| Formula | Symmetry | Theory | Energy above the ground-state hull [meV per atom] | E_coh [eV per atom] | Fermi-level density of states [per eV per atom] | Unrenormalized Sommerfeld coefficient γ0 [mJ/(mol K²)] | ρ_calc [g/cm3] | Spin-orbit-corrected formation energy per atom [eV per atom] |
|---|---|---|---|---|---|---|---|---|
| MnIr3 | Pmm2 | r2SCAN meta-GGA | 37 | 6.37 | 0.70 | 6.56 | 18.73 | -0.217 |